## intermetallic Zr3MoCo8 in R3m, rhombohedral
DFT (r2SCAN) results
E_hull: 75 meV/atom
cohesive energy: 5.17 eV per atom
electronic DOS g(E_F): 0.87 per eV per atom
Sommerfeld parameter γ from the bare DOS at E_F: 24.7 mJ/(mol K²)
D_calc: 8.54 g/cm3

## VMn2Ge in P4/mmm, +2.4% biaxial strain in the (100) plane, other dimensions held
PBEsol+DMFT results
electronic specific heat coefficient C_el/T: 20.864 mJ/(mol K²)

## AgIn2AsSe2 in I-4m2, tetragonal
r2SCAN+rVV10 results
heat capacity C_v at 50 K: 64.8 J/(mol K)
heat capacity C_v at 100 K: 109.2 J/(mol K)
heat capacity C_v at 200 K: 136.8 J/(mol K)
heat capacity C_v at 298 K: 143.4 J/(mol K)
heat capacity C_v at 600 K: 148.2 J/(mol K)
heat capacity C_v at 1000 K: 148.8 J/(mol K)

## titanium tantalum nitride (Ti3TaN2) in Cmcm, orthorhombic
DFT (r2SCAN) results
E_hull: 64 meV/atom
cohesive energy: 6.60 eV per atom
electronic DOS g(E_F): 0.40 per eV per atom
Sommerfeld parameter γ from the bare DOS at E_F: 5.70 mJ/(mol K²)
D_calc: 7.76 g/cm3
SOC-corrected formation energy: -1.333 eV per atom

## Ga2STe2 in Imm2, orthorhombic
DFT (r2SCAN) results
directionally averaged linear coefficient of thermal expansion (CTE) at 300 K: 10.16 ×10⁻⁶ K⁻¹
mean Gruneisen parameter ⟨γ⟩ (300 K): 0.578
Cp (300 K): 118.00 J/(mol K)
entropy S at T = 298.15 K: 190.50 J/(mol K)

## intermetallic PdPtZn3Sn2 in P63/mmc, hexagonal
DFT (r2SCAN) results
E_hull: 9 meV/atom
cohesive energy: 3.37 eV per atom
electronic DOS g(E_F): 0.25 per eV per atom
Sommerfeld parameter γ from the bare DOS at E_F: 4.06 mJ/(mol K²)
D_calc: 9.61 g/cm3
SOC-corrected formation energy: -0.399 eV per atom

## amorphous Mo65Ni35
DFT (r2SCAN) results
remark: a learned potential made the glass
electronic DOS g(E_F): 0.88 per eV per atom
bare electronic specific heat coefficient: 2.5 ×10⁻⁴ k_B/K per atom

## intermetallic Mn4Pt15Zn in P4/mmm, tetragonal
DFT (r2SCAN) results
E_hull: 0.0 meV/atom
cohesive energy: 5.47 eV per atom
electronic DOS g(E_F): 0.75 per eV per atom
Sommerfeld parameter γ from the bare DOS at E_F: 35.2 mJ/(mol K²)
D_calc: 17.9 g/cm3
SOC-corrected formation energy: -0.464 eV per atom

## BaN2 in I4/mmm
DFT-PBEsol results
lowest zone-center optical phonon frequency (negative if imaginary): 222.9 cm-1
directionally averaged linear coefficient of thermal expansion (CTE) at 300 K: 16.54 ×10⁻⁶ K⁻¹
linear thermal expansivity normal to the c-axis at 300 K: 20.11 ×10⁻⁶ K⁻¹
linear thermal expansivity along c at 300 K: 9.402 ×10⁻⁶ K⁻¹
mean Gruneisen parameter ⟨γ⟩ (300 K): 1.615
Cp (300 K): 63.60 J/(mol K)

## calcium iridium gallium germanide (Ca3IrGa3Ge2) in P-62m, hexagonal
DFT (r2SCAN) results
E_hull: 48 meV/atom
cohesive energy: 3.94 eV per atom
electronic DOS g(E_F): 0.64 per eV per atom
Sommerfeld parameter γ from the bare DOS at E_F: 13.50 mJ/(mol K²)
D_calc: 6.15 g/cm3
SOC-corrected formation energy: -0.646 eV per atom

## intermetallic Ti2V3W2 in R-3m, rhombohedral
DFT (r2SCAN) results
E_hull: 33 meV/atom
cohesive energy: 5.64 eV per atom
electronic DOS g(E_F): 0.92 per eV per atom
Sommerfeld parameter γ from the bare DOS at E_F: 15.26 mJ/(mol K²)
D_calc: 9.61 g/cm3
SOC-corrected formation energy: -0.010 eV per atom

## intermetallic HoFe6Ga6 in Immm, orthorhombic
DFT (r2SCAN) results
E_hull: 0.0 meV/atom
electronic DOS g(E_F): 0.40 per eV per atom
Sommerfeld parameter γ from the bare DOS at E_F: 12.2 mJ/(mol K²)
D_calc: 8.30 g/cm3
total magnetic moment without the 4f contribution: 13.07 μB per formula unit

## lanthanum ruthenium silver carbide (La2RuAgC) in P4/mmm, tetragonal
DFT (r2SCAN) results
E_hull: 9 meV/atom
cohesive energy: 5.24 eV per atom
electronic DOS g(E_F): 0.48 per eV per atom
Sommerfeld parameter γ from the bare DOS at E_F: 5.65 mJ/(mol K²)
D_calc: 7.40 g/cm3

## intermetallic PtPd in I41/amd, tetragonal
PBEsol+DMFT results
electronic specific heat coefficient C_el/T: 10.430 mJ/(mol K²)

## amorphous Ge40Te42Se18
r2SCAN+rVV10 results
remark: a learned potential made the glass
vibrational entropy at 300 K: 5.36 k_B per atom
ZPE: 22.5 meV/atom

## vanadium titanium rhenium sulfide (V2TiReS8) in Pm, monoclinic
PBEsol+DMFT results
electronic specific heat coefficient C_el/T: 7.50 mJ/(mol K²)

## V6CoGa in Pm-3
a learned potential, harmonic, at constant volume, without any electrons' part, on a structure that the potential relaxed and DFT didn't results
harmonic phonon heat capacity at 298 K calculated with a machine-learned potential: 182.4 J/(mol K)

## BaIn2Al2 in I4/mmm
DFT (r2SCAN) results
E_hull: 7 meV/atom
cohesive energy: 3.19 eV per atom
electronic DOS g(E_F): 0.20 per eV per atom
Sommerfeld parameter γ from the bare DOS at E_F: 2.35 mJ/(mol K²)
D_calc: 5.25 g/cm3

## Ga2AsP in Cm
DFT (r2SCAN) results
directionally averaged linear coefficient of thermal expansion (CTE) at 300 K: 5.200 ×10⁻⁶ K⁻¹
mean Gruneisen parameter ⟨γ⟩ (300 K): 0.716
Cp (300 K): 90.24 J/(mol K)
entropy S at T = 298.15 K: 115.88 J/(mol K)
observed: GaP0.5As0.5 (alloy, F-43m): linear thermal expansion coefficient = 5.91 10⁻⁶/K (lattice constant measurements)

## barium palladium selenide (BaPdSe2) in Cmcm, orthorhombic
r2SCAN+rVV10 results
S_vib at 50 K: 29.2 J/(mol K)
S_vib at 100 K: 72.0 J/(mol K)
S_vib at 200 K: 131.2 J/(mol K)
S_vib at 298 K: 168.8 J/(mol K)
S_vib at 600 K: 237.2 J/(mol K)
S_vib at 1000 K: 288.0 J/(mol K)

## ordered Al0.5In0.5N in Pmc21, orthorhombic
DFT-PBEsol results
lowest zone-center optical phonon frequency (negative if imaginary): 92.77 cm-1
directionally averaged linear coefficient of thermal expansion (CTE) at 300 K: 3.614 ×10⁻⁶ K⁻¹
mean Gruneisen parameter ⟨γ⟩ (300 K): 0.788
Cp (300 K): 35.18 J/(mol K)
entropy S at T = 298.15 K: 32.92 J/(mol K)

## YNi4Si in Cmmm
DFT (r2SCAN) results
E_hull: 0.0 meV/atom
cohesive energy: 5.15 eV per atom
electronic DOS g(E_F): 0.59 per eV per atom
Sommerfeld parameter γ from the bare DOS at E_F: 8.34 mJ/(mol K²)
D_calc: 7.32 g/cm3

## sodium barium vanadium selenide (Na2BaVSe4) in I-42m, tetragonal
r2SCAN+rVV10 results
E_hull: 62 meV/atom
cohesive energy: 3.89 eV per atom
electronic DOS g(E_F): 0.20 per eV per atom
Sommerfeld parameter γ from the bare DOS at E_F: 3.84 mJ/(mol K²)
D_calc: 4.09 g/cm3

## intermetallic MoCrCoIr in Pmmm, orthorhombic
DFT (r2SCAN) results
E_hull: 151 meV/atom
cohesive energy: 5.26 eV per atom
electronic DOS g(E_F): 0.81 per eV per atom
Sommerfeld parameter γ from the bare DOS at E_F: 7.64 mJ/(mol K²)
D_calc: 12.51 g/cm3
SOC-corrected formation energy: -0.023 eV per atom

## intermetallic La2YGa2 in C2/m, monoclinic
DFT (r2SCAN) results
E_hull: 68 meV/atom
cohesive energy: 4.08 eV per atom
electronic DOS g(E_F): 0.65 per eV per atom
Sommerfeld parameter γ from the bare DOS at E_F: 7.65 mJ/(mol K²)
D_calc: 5.89 g/cm3

## intermetallic ZrCoGa5 in P4/mmm, tetragonal
PBEsol+DMFT results
electronic specific heat coefficient C_el/T: 6.797 mJ/(mol K²)

## yttrium manganese boride (YMnB4) in Pbam, orthorhombic
DFT (r2SCAN) results
E_hull: 0.0 meV/atom
cohesive energy: 6.01 eV per atom
electronic DOS g(E_F): 0.26 per eV per atom
Sommerfeld parameter γ from the bare DOS at E_F: 3.66 mJ/(mol K²)
D_calc: 5.33 g/cm3

## indium aluminum phosphide (InAl5P6) in C222, orthorhombic
PET-OMAD-S (machine-learned potential) results
lowest zone-center optical phonon frequency (negative if imaginary): 80.61 cm-1
directionally averaged linear coefficient of thermal expansion (CTE) at 300 K: 2.948 ×10⁻⁶ K⁻¹
mean Gruneisen parameter ⟨γ⟩ (300 K): 0.428
Cp (300 K): 253.1 J/(mol K)
entropy S at T = 298.15 K: 280.3 J/(mol K)

## tin hafnium vanadium sulfide (SnHfV2S8) in P2/m, monoclinic
PBEsol+DMFT results
electronic specific heat coefficient C_el/T: 59.80 mJ/(mol K²)

## Ag3Sn (Sn → Bi substitution at 1 of 6 Sn sites)
DFT (r2SCAN) results
relative volume change upon formation from the pure elements: -5.59 %
Δ_fH: 0.00267 eV/atom
formation energy relative to competing phases: 0.013 eV/atom

## Na2NiO2 in P-3m1
PBEsol+DMFT results
electronic specific heat coefficient C_el/T: 19.060 mJ/(mol K²)

## CaSc3Al8 in P3m1
DFT (r2SCAN) results
E_hull: 37 meV/atom
cohesive energy: 4.03 eV per atom
electronic DOS g(E_F): 0.63 per eV per atom
Sommerfeld parameter γ from the bare DOS at E_F: 17.9 mJ/(mol K²)
D_calc: 2.89 g/cm3